Calculated properties

## CuAl$_{2}$ with gold occupying 2 out of 8 copper sites
r2SCAN meta-GGA results
remark: it fails the test of stability
volume change on formation from the elements: 1.32 %
heat of formation: -0.167 eV/atom
formation energy relative to competing phases: 0.075 eV/atom

## tetragonal Ag$_{2}$InGaTe$_{4}$ in I$\bar{4}$
r²SCAN+rVV10 results
vib. entropy (50 K): 80.0 J/(mol K)
vib. entropy (100 K): 171.2 J/(mol K)
vib. entropy (200 K): 292.8 J/(mol K)
vib. entropy (298 K): 368.8 J/(mol K)
vib. entropy (600 K): 506.4 J/(mol K)
vib. entropy (1000 K): 607.2 J/(mol K)

## orthorhombic MgZr$_{5}$Co$_{6}$ in Immm
r2SCAN meta-GGA results
hull distance: 4 meV/atom
cohesive energy E$_{c}$: 5.15 eV per atom
density of states at the Fermi energy: 0.38 per eV per atom
bare electronic specific heat coefficient γ: 10.7 mJ/(mol K²)
ρ: 7.19 g cm⁻³

## orthorhombic CaScZr$_{2}$N$_{4}$ in Imma
r2SCAN meta-GGA results
hull distance: 32 meV/atom
cohesive energy E$_{c}$: 6.49 eV per atom
density of states at the Fermi energy: 0.16 per eV per atom
bare electronic specific heat coefficient γ: 2.96 mJ/(mol K²)
ρ: 5.41 g cm⁻³

## rhombohedral Sr$_{5}$Al$_{9}$ in R$\bar{3}$m
r2SCAN meta-GGA results
heat capacity at constant volume (50 K): 94 J/(mol K)
heat capacity at constant volume (100 K): 218 J/(mol K)
heat capacity at constant volume (200 K): 305 J/(mol K)
heat capacity at constant volume (298 K): 328 J/(mol K)
heat capacity at constant volume (600 K): 343 J/(mol K)
heat capacity at constant volume (1000 K): 347 J/(mol K)

## Cu$_{9}$Al$_{4}$ with silver occupying 7 out of 36 copper sites
r2SCAN meta-GGA results
volume change on formation from the elements: -3.15 %
heat of formation: -0.174 eV/atom
formation energy relative to competing phases: 0.027 eV/atom

## orthorhombic WFeB$_{2}$ in Amm2
r2SCAN meta-GGA results
hull distance: 59 meV/atom
cohesive energy E$_{c}$: 6.53 eV per atom
density of states at the Fermi energy: 0.41 per eV per atom
bare electronic specific heat coefficient γ: 3.88 mJ/(mol K²)
ρ: 11.56 g cm⁻³
heat of formation with spin-orbit effects included: -0.265 eV per atom

## tetragonal Nb$_{3}$W$_{2}$Mo in P4/mmm
PBEsol+DMFT results
electronic heat capacity coefficient: 8.766 mJ/(mol K²)

## CuNi3O4 in Cmmm
r²SCAN+U results
heat capacity at constant volume (50 K): 16.0 J/(mol K)
heat capacity at constant volume (100 K): 64.0 J/(mol K)
heat capacity at constant volume (200 K): 132.0 J/(mol K)
heat capacity at constant volume (298 K): 162.4 J/(mol K)
heat capacity at constant volume (600 K): 188.8 J/(mol K)
heat capacity at constant volume (1000 K): 196.0 J/(mol K)

## orthorhombic CaAgAsO$_{4}$ in Cmcm
r2SCAN meta-GGA results
vib. entropy (50 K): 20.3 J/(mol K)
vib. entropy (100 K): 56.0 J/(mol K)
vib. entropy (200 K): 120.4 J/(mol K)
vib. entropy (298 K): 170.8 J/(mol K)
vib. entropy (600 K): 275.8 J/(mol K)
vib. entropy (1000 K): 360.5 J/(mol K)

## NaO3 in Imm2
r2SCAN meta-GGA results
heat capacity at constant volume (50 K): 20.4 J/(mol K)
heat capacity at constant volume (100 K): 47.6 J/(mol K)
heat capacity at constant volume (200 K): 68.0 J/(mol K)
heat capacity at constant volume (298 K): 77.6 J/(mol K)
heat capacity at constant volume (600 K): 90.8 J/(mol K)
heat capacity at constant volume (1000 K): 96.0 J/(mol K)

## Sc3SbTe3 in I4132
r²SCAN+rVV10 results
hull distance: 8 meV/atom
cohesive energy E$_{c}$: 4.62 eV per atom
density of states at the Fermi energy: 0.06 per eV per atom
bare electronic specific heat coefficient γ: 0.98 mJ/(mol K²)
ρ: 5.34 g cm⁻³
heat of formation with spin-orbit effects included: -1.340 eV per atom

## beta-HgCrO$_{4}$
r2SCAN meta-GGA results
vib. entropy (50 K): 25.2 J/(mol K)
vib. entropy (100 K): 59.4 J/(mol K)
vib. entropy (200 K): 114.6 J/(mol K)
vib. entropy (298 K): 156.6 J/(mol K)
vib. entropy (600 K): 244.2 J/(mol K)
vib. entropy (1000 K): 316.2 J/(mol K)

## 2H-YCuO$_{2}$
r2SCAN meta-GGA results
equilibrium volume at 300 K: 15.39 Å³/atom
theoretical density at a temperature of 300 K: 4.97 g cm⁻³
static-lattice bulk modulus: 124 GPa
bulk modulus of elasticity at 0 K: 122 GPa
bulk modulus of elasticity at 300 K: 122 GPa
heat capacity C$_{p}$ at 300 K: 81.6 J/(mol K)

## rhombohedral MgAg$_{8}$Ga$_{6}$ in R$\bar{3}$
r2SCAN meta-GGA results
hull distance: 94 meV/atom
cohesive energy E$_{c}$: 2.73 eV per atom
density of states at the Fermi energy: 0.31 per eV per atom
bare electronic specific heat coefficient γ: 11.1 mJ/(mol K²)
ρ: 7.87 g cm⁻³

## triclinic Sr$_{4}$Zr$_{4}$O$_{11}$ in P1
r2SCAN meta-GGA results
vib. entropy (50 K): 36 J/(mol K)
vib. entropy (100 K): 131 J/(mol K)
vib. entropy (200 K): 317 J/(mol K)
vib. entropy (298 K): 464 J/(mol K)
vib. entropy (600 K): 764 J/(mol K)
vib. entropy (1000 K): 998 J/(mol K)